DFT (r2SCAN) run on orthorhombic V₂Cl₅F (space group Fdd2, No. 43) finished: magnetic moment per formula unit = 0.00 μB
DFT (LDA) run on tetragonal Mn₁₀B₄GaGe (space group I422, No. 97) (remark: another spin order may be lower) finished: total spin moment = 15.54 μB per formula unit
DFT (LDA) run on orthorhombic FeGeOS (space group P2₁2₁2₁, No. 19) (remark: other calculations of this phase find no net moment) finished: total magnetic moment = 1.21 μB per formula unit
r2SCAN+rVV10 run on monoclinic BaSb₂O₄ (space group C2/m, No. 12) finished: net moment m per formula unit = 0.00 μ_B